{"formula": "C18H14O2", "sg": "No. 2", "xc": "r²SCAN + SOC", "r2SCAN band gap with spin-orbit coupling [eV]": 2.17}
{"formula": "Ba2LaNbO6", "sg": "P21/c", "xc": "r²SCAN + SOC", "r2SCAN band gap with spin-orbit coupling [eV]": 3.60}
{"formula": "C15H16N2S", "sg": "P-1", "xc": "r²SCAN + SOC", "r2SCAN band gap with spin-orbit coupling [eV]": 3.29}
{"formula": "LiHfPdIn", "sg": "No. 216", "xc": "r²SCAN + SOC", "r2SCAN band gap with spin-orbit coupling [eV]": 0.60}
{"formula": "AgCu2PS4", "sg": "No. 31", "xc": "r²SCAN + SOC", "r2SCAN band gap with spin-orbit coupling [eV]": 1.52}
{"formula": "NaCuThSe3", "sg": "No. 63", "xc": "r²SCAN + SOC", "r2SCAN band gap with spin-orbit coupling [eV]": 1.82}
{"formula": "K2SrBr2Cl2", "sg": "No. 12", "xc": "r²SCAN + SOC", "r2SCAN band gap with spin-orbit coupling [eV]": 5.12}
{"formula": "CsSrF3", "sg": "No. 167", "xc": "r²SCAN + SOC", "r2SCAN band gap with spin-orbit coupling [eV]": 7.24}